La₂Pt₄InSi₃ (space group P4̄m2, tetragonal) by r²SCAN -> number of 5s electrons per indium atom in filled states 1.1, mean energy of the filled indium 5s states measured from the Fermi level -6.28 eV, number of 5p electrons per indium atom in filled states 2.0, mean energy of the filled indium 5p states measured from the Fermi level -3.64 eV, number of 3p electrons per silicon atom in filled states 2.8, mean energy of the filled silicon 3p states measured from the Fermi level -3.85 eV
KNbB₂O₆ (space group Pmn2₁, orthorhombic) by r²SCAN -> number of 3p electrons per potassium atom in filled states 6.0, centroid of the occupied K 3p PDOS (E_VBM = 0) -11.52 eV, number of 4d electrons per niobium atom in filled states 2.6, centroid of the occupied Nb 4d PDOS (E_VBM = 0) -3.54 eV, number of 2p electrons per boron atom in filled states 1.0, centroid of the occupied B 2p PDOS (E_VBM = 0) -4.49 eV
Cu₃Mn₄O₁₂ (space group Immm, orthorhombic) by r2SCAN+U -> number of 3d electrons per copper atom in filled states 9.1, mean energy of the filled copper 3d states measured from the Fermi level -4.35 eV, number of 3d electrons per manganese atom in filled states 4.8, mean energy of the filled manganese 3d states measured from the Fermi level -4.71 eV, number of 2p electrons per oxygen atom in filled states 4.9, mean energy of the filled oxygen 2p states measured from the Fermi level -3.74 eV
ScNi2Ga (space group Fm-3m) by r²SCAN -> number of 4p electrons per gallium atom in filled states 2.8, mean energy of the filled gallium 4p states measured from the Fermi level -3.29 eV
Au₇Zn₂Al (space group C2/c, monoclinic) by r²SCAN -> number of 5d electrons per gold atom in filled states 9.7, mean energy of the filled gold 5d states measured from the Fermi level -4.92 eV, number of 3d electrons per zinc atom in filled states 10, mean energy of the filled zinc 3d states measured from the Fermi level -7.84 eV, number of 3p electrons per aluminum atom in filled states 2.7, mean energy of the filled aluminum 3p states measured from the Fermi level -4.45 eV
CrAu₅ (space group Cmmm, orthorhombic) by r²SCAN -> number of 3d electrons per chromium atom in filled states 5.0, mean energy of the filled chromium 3d states measured from the Fermi level -1.49 eV, number of 5d electrons per gold atom in filled states 9.7, mean energy of the filled gold 5d states measured from the Fermi level -4.49 eV
W4Mo (space group I4/m) by r²SCAN -> number of 5d electrons per tungsten atom in filled states 4.9, mean energy of the filled tungsten 5d states measured from the Fermi level -3.22 eV, number of 4d electrons per molybdenum atom in filled states 5.2, mean energy of the filled molybdenum 4d states measured from the Fermi level -3.14 eV
Al₂SiO (space group I4̄2d, tetragonal) by r²SCAN -> number of 3p electrons per aluminum atom in filled states 1.4, mean energy of the filled aluminum 3p states measured from the Fermi level -4.95 eV, number of 3p electrons per silicon atom in filled states 3.2, mean energy of the filled silicon 3p states measured from the Fermi level -2.63 eV, number of 2p electrons per oxygen atom in filled states 5.1, mean energy of the filled oxygen 2p states measured from the Fermi level -7.44 eV
BaMnGeS₄ (space group Fdd2, orthorhombic) by r2SCAN+rVV10 -> number of 5p electrons per barium atom in filled states 6.0, centroid of the occupied Ba 5p PDOS (E_VBM = 0) -12.06 eV, number of 3d electrons per manganese atom in filled states 5.3, centroid of the occupied Mn 3d PDOS (E_VBM = 0) -2.30 eV, number of 4s electrons per germanium atom in filled states 1.2, centroid of the occupied Ge 4s PDOS (E_VBM = 0) -10.15 eV
C₈H₈Ag₂N₄O₅S (space group P1̄, triclinic) by r2SCAN+rVV10 -> number of 2p electrons per nitrogen atom in filled states 3.0, centroid of the occupied N 2p PDOS (E_VBM = 0) -5.15 eV, number of 1s electrons per hydrogen atom in filled states 0.6, centroid of the occupied H 1s PDOS (E_VBM = 0) -6.92 eV, number of 3p electrons per sulfur atom in filled states 1.2, centroid of the occupied S 3p PDOS (E_VBM = 0) -6.59 eV
K₄MgCdSn₂ (space group P6̄m2, hexagonal) by r²SCAN -> number of 3p electrons per potassium atom in filled states 6.0, mean energy of the filled potassium 3p states measured from the Fermi level -15.49 eV, number of 4d electrons per cadmium atom in filled states 10, mean energy of the filled cadmium 4d states measured from the Fermi level -8.97 eV, number of 5s electrons per tin atom in filled states 1.7, mean energy of the filled tin 5s states measured from the Fermi level -6.70 eV
Cs4Pa3UO12 (space group Im-3m) by r²SCAN -> number of 6d electrons per uranium atom in filled states 1.6, centroid of the occupied U 6d PDOS (E_VBM = 0) -4.18 eV, number of 5f electrons per uranium atom in filled states 2.6, centroid of the occupied U 5f PDOS (E_VBM = 0) -1.82 eV, number of 2p electrons per oxygen atom in filled states 4.7, centroid of the occupied O 2p PDOS (E_VBM = 0) -3.08 eV
KAgCd₂Br₆ (space group C2/c, monoclinic) by r2SCAN+rVV10 -> number of 3p electrons per potassium atom in filled states 6.0, centroid of the occupied K 3p PDOS (E_VBM = 0) -12.23 eV, number of 4d electrons per silver atom in filled states 9.9, centroid of the occupied Ag 4d PDOS (E_VBM = 0) -1.95 eV, number of 4d electrons per cadmium atom in filled states 10, centroid of the occupied Cd 4d PDOS (E_VBM = 0) -7.74 eV
Cs3HoEr2S6 (space group C2/m) by r2SCAN+rVV10 -> number of 5p electrons per cesium atom in filled states 5.9, centroid of the occupied Cs 5p PDOS (E_VBM = 0) -8.07 eV, number of 5d electrons per holmium atom in filled states 1.8, number of 5d electrons per erbium atom in filled states 1.8, number of 3p electrons per sulfur atom in filled states 4.9, centroid of the occupied S 3p PDOS (E_VBM = 0) -1.45 eV
SrAgSn₃ (space group Cmcm, orthorhombic) by r²SCAN -> number of 4d electrons per silver atom in filled states 9.8, mean energy of the filled silver 4d states measured from the Fermi level -5.42 eV, number of 5s electrons per tin atom in filled states 1.6, mean energy of the filled tin 5s states measured from the Fermi level -7.31 eV, number of 5p electrons per tin atom in filled states 2.9, mean energy of the filled tin 5p states measured from the Fermi level -3.03 eV
Sc₄SeS₃ (space group Pm3̄m, cubic) by r²SCAN -> number of 3d electrons per scandium atom in filled states 2.0, mean energy of the filled scandium 3d states measured from the Fermi level -3.55 eV, number of 4p electrons per selenium atom in filled states 4.7, mean energy of the filled selenium 4p states measured from the Fermi level -5.61 eV, number of 3p electrons per sulfur atom in filled states 4.8, mean energy of the filled sulfur 3p states measured from the Fermi level -5.61 eV